Computed values

* Y$_{4}$SiTeSe$_{2}$ in P2/m, monoclinic: r²SCAN+rVV10 optical absorption per unit volume of a small spherical particle in water between 400 and 700 nm 18 μm²/μm³, optical absorption per unit volume of a small spherical particle in water between 700 and 1350 nm 15 μm²/μm³
* Zr$_{2}$GeN in P6$_{3}$/mmc, hexagonal: r2SCAN meta-GGA shear modulus G 81 GPa, Young's modulus 209 GPa
* Ni$_{2}$La$_{3}$Si$_{3}$ in Cmcm, orthorhombic: r2SCAN meta-GGA interband ε$_{2}$ at 0.5 eV 52, interband ε$_{2}$ at 0.75 eV 39, interband ε$_{2}$ at 1 eV 26, interband ε$_{2}$ at 1.25 eV 20, interband ε$_{2}$ at 1.5 eV 19, interband ε$_{2}$ at 2 eV 17
* MgNbFeIr in F-43m: r2SCAN meta-GGA Nb 4d orbital occupancy per atom 4.5, niobium 4d band centre (filled states only, Fermi level at zero) -2.80 eV, Fe 3d orbital occupancy per atom 6.8, iron 3d band centre (filled states only, Fermi level at zero) -2.21 eV, Ir 5d orbital occupancy per atom 8.1, iridium 5d band centre (filled states only, Fermi level at zero) -3.34 eV
* Li$_{2}$C$_{6}$H$_{4}$O$_{8}$S$_{2}$·2H$_{2}$O in P$\bar{1}$, triclinic: HSE06 hybrid DFT computed E$_{g}$^dir 4.18 eV, computed band gap with SOC 4.18 eV
* Cu$_{2}$SiSe$_{1.125}$S$_{1.875}$ in Cc, monoclinic, random solid solution: r2SCAN meta-GGA cell volume per atom 18.6 Å³/atom
* KRb3Li4Te4 in I4mm: optB88-vdW (remark: doubtful: it includes the strain energy of another functional's geometry) ΔE$_{f}$ -1.15 eV per atom
* PmSI in R$\bar{3}$m, rhombohedral: HSE06 hybrid DFT (remark: 4f levels left out) computed E$_{g}$^dir 3.60 eV, computed band gap with SOC 3.18 eV, computed smallest direct gap including spin–orbit coupling (SOC) 3.50 eV